CoSi4 in I4/mmm by DFT (r2SCAN) → magnetic moment 0.00 μB/formula unit
tetragonal Hf2SnGeO8 in I-42m, No. 121 by DFT (r2SCAN) → magnetic moment 0.00 μB/formula unit
monoclinic chromium phosphorus tetrasulfide in C2/m, No. 12 by rev-vdW-DF2 (remark: other calculations of this phase find no net moment) → magnetic moment 3.0 μB/formula unit
TaHf4VC3 in P3m1 by DFT (r2SCAN) (remark: another spin order may be lower) → magnetic moment 1.45 μB/formula unit